Simulation summary

At the r2SCAN level, Sc4TiIn3 in I4/mmm shows a log-log slope of magnetic moment versus volume of 0.40 and a bulk modulus of elasticity of 74.8 GPa.
According to r2SCAN, Sr2CoCuN in P4/mmm has a reflectance at 450 nm of 43 %, a reflectance at 550 nm of 43 %, a reflectance at 633 nm of 40 % and a reflectance at 650 nm of 40 %.
At the r2SCAN level, YbSi2O2N2 in P1 shows an E_form of -2.3 eV/atom.
According to r2SCAN, SrNi2Si2N in I4/mmm has a volume per atom of 14 Å³ per atom.